[r2SCAN+rVV10 with HSE06 band edges] hexagonal zirconium disulphide (P6₃mc), Zr vacancy, optimal growth conditions for forming the defect: formation energy (charge +2, Fermi level at VBM) = 2.40 eV, formation energy (charge +1, Fermi level at VBM) = 3.01 eV, formation energy (charge 0, Fermi level at VBM) = 3.23 eV, formation energy (charge -1, Fermi level at VBM) = 4.79 eV, formation energy (charge -2, Fermi level at VBM) = 5.59 eV, formation energy (charge -3, Fermi level at VBM) = 7.68 eV
[r2SCAN with HSE06 band edges] orthorhombic AuRb₃Ge₄ (Pmmn), As substitutional on Ge, 4f (0.55, 0.25, 0.56), growth limit minimizing the defect's ΔHf (remark: further charges may be stable): formation energy (charge +1, Fermi level at VBM) = -0.26 eV